First-principles data

crystal	space group	method	result
tetragonal Pb2CoMgO4	P4/mmm	rVV10	volume of the unit cell 121.3 Å³; number of formula units Z 1
monoclinic CsIn5S8	C2/m	GGA-PBEsol	volume of the unit cell 664.3 Å³; number of atoms in the cell 28; volume per atom 23.72 Å³
monoclinic H2Pb2SOI2	Cm	r²SCAN+rVV10	cell volume 393.3 Å³; number of atoms in the cell 16
tetragonal Sc3ZnAl2	P4/mmm	HSE	unit cell volume 114.4 Å³; number of formula units Z 1